Calculated properties

Crystal	Space group	System	Theory	Specific surface energy [J/m²]
Nb<sub>35</sub>MgN<sub>18</sub>	Cm, No. 8	(310) surface plane	r2SCAN	2.78
Au<sub>5</sub>Pd<sub>7</sub>	C2/m, No. 12	(100) surface plane, slab thickness = 12.8 Å	r2SCAN	1.36
ordered Mg<sub>0.25</sub>Cd<sub>0.75</sub>Te	P-43m, No. 215	(100) surface plane	r2SCAN+rVV10	0.45
Ta<sub>3</sub>SiN	Cmcm, No. 63	(130) surface plane, terminated by Si over Ta	r2SCAN	1.57